ZnSrO2 (space group No. 62) was studied in MPB, on r²SCAN with the gap of HSE06, where its minimum pitch between two waveguides at 532 nm equals 1048 nm.